Simulation summary

With GGA-PBE, we obtain for hexagonal CoAg in P-6m2, No. 187 a unit cell volume of 29.19 Å³ and a number of atoms in the cell of 2.

With r2SCAN+rVV10, we obtain for NaGeBr3 in Cc a unit cell volume of 601.4 Å³ and a number of atoms in the cell of 20.

With GGA-PBEsol, we obtain for rhombohedral ordered RhAsSe0.25S0.75 in R3, No. 146 a unit cell volume (hexagonal axes) of 585.6 Å³, a number of atoms in the cell of 36 and a volume per atom of 16.27 Å³.

With PET-OMat-S+D3(BJ) (machine-learned potential), we obtain for monoclinic ordered Ga0.75Al0.25P0.5As0.5 in Cm, No. 8 a unit cell volume (16 atoms) of 343.8 Å³.

With PBE+D3(BJ), we obtain for TlGaSSe in P3m1 a unit cell volume (Z = 2) of 207.3 Å³.

With PET-MAD-S 1.6 (machine-learned potential), we obtain for orthorhombic ordered Ba0.5Sr0.5Si2 in C222_1, No. 20 a unit cell volume (24 atoms) of 583.3 Å³.

Calculations on orthorhombic CoAl6 in Cmcm, No. 63 with r²SCAN yield a unit cell volume of 410.2 Å³ and a number of atoms in the cell of 28.

With r²SCAN, we obtain for monoclinic SnSi2 in C2/m, No. 12 a unit cell volume (12 atoms) of 293.7 Å³.

With PET-OMat-S (machine-learned potential), we obtain for Nb2C in Fd-3m a unit cell volume (48 atoms) of 691.7 Å³.

With PET-OMat-S (machine-learned potential), we obtain for rhombohedral CsPt2Se3 in R-3m, No. 166 a unit cell volume (hexagonal axes) of 1077 Å³ and a number of formula units Z of 6.

Calculations on Sc4RuPd2Zn in R-3m with r²SCAN yield a unit cell volume (hexagonal axes, 24 atoms) of 422.3 Å³.

Calculations on α-molybdenum(VI) oxide with B3LYP (remark: it relaxed far from the starting structure) yield a unit cell volume of 242.1 Å³ and a number of formula units Z of 4.

Calculations on monoclinic Ba3GaTiN4 in C2, No. 5 with r²SCAN yield a unit cell volume of 726.8 Å³ and a number of formula units Z of 4.

With GGA-PBEsol, we obtain for orthorhombic Hf2NbCN2 in Imm2, No. 44 a unit cell volume (12 atoms) of 136.4 Å³.

Calculations on trigonal WSSe in P-3m1, No. 164 with rVV10 yield a unit cell volume (Z = 2) of 120.1 Å³.

Calculations on orthorhombic NiAg3 in Pmmm, No. 47 with HSE yield a unit cell volume (4 atoms) of 63.31 Å³.

With GGA-PBEsol, we obtain for tetragonal IrGaGe in P4mm, No. 99 a unit cell volume (Z = 1) of 48.21 Å³ and a volume per atom of 16.07 Å³.

With r²SCAN, we obtain for orthorhombic Fe5Ir in Cmmm, No. 65 a unit cell volume (12 atoms) of 148.7 Å³ and a volume per atom of 12.39 Å³.

With r²SCAN, we obtain for tetragonal AuInTe2 in I-42d, No. 122 a unit cell volume (Z = 4) of 533.8 Å³.

Calculations on hexagonal Ba2SrAg3P3 in P-6m2, No. 187 with HSEsol yield a unit cell volume (Z = 1) of 219.8 Å³.

With rVV10, we obtain for HfTeHI in R3m a unit cell volume (hexagonal axes) of 279.2 Å³ and a number of formula units Z of 3.

With r²SCAN, we obtain for cubic Ni6PtGe in Fm-3m, No. 225 a unit cell volume of 368.3 Å³, a number of formula units Z of 4 and a volume per atom of 11.51 Å³.

With GGA-PBEsol, we obtain for PtNiAl2 in I-4m2 a unit cell volume of 105.1 Å³, a number of atoms in the cell of 8 and a volume per atom of 13.14 Å³.

Calculations on rhombohedral HgCdO2 in R-3m, No. 166 with r2SCAN+rVV10 yield a unit cell volume (hexagonal axes) of 193.4 Å³ and a number of formula units Z of 3.

Calculations on tetragonal aluminium phosphate in I-4, No. 82 with PET-OMAD-S (machine-learned potential) yield a unit cell volume of 189.4 Å³ and a number of atoms in the cell of 12.

With GGA-PBEsol, we obtain for rhombohedral ordered Sn0.5Ge0.5S0.5Se0.5 in R3m, No. 160 (remark: doubtful: it relaxed to a cell whose proportions differ from the given one's by over 8%) a unit cell volume (hexagonal axes) of 273.4 Å³ and a number of atoms in the cell of 12.

Calculations on monoclinic Fe5(OH)3F7 in Cm, No. 8 with r2SCAN+U yield a unit cell volume of 379.8 Å³, a number of atoms in the cell of 36 and a volume per atom of 10.55 Å³.

With LDA, we obtain for CuI2 in P4/mmm a unit cell volume of 110.3 Å³, a number of atoms in the cell of 3 and a volume per atom of 36.78 Å³.

With r²SCAN, we obtain for tetragonal CrPt6In in P4/mmm, No. 123 a unit cell volume of 124.0 Å³, a number of atoms in the cell of 8 and a volume per atom of 15.50 Å³.

Calculations on RhBeAl in Pnma with r²SCAN yield a unit cell volume (Z = 4) of 147.4 Å³.

Calculations on tetragonal Cs4USe4 in I-42m, No. 121 with r2SCAN+rVV10 yield a unit cell volume (Z = 2) of 787.7 Å³.

Calculations on L12 Ni3Fe in Pm-3m, No. 221 with r2SCAN-L yield a unit cell volume (4 atoms) of 43.79 Å³.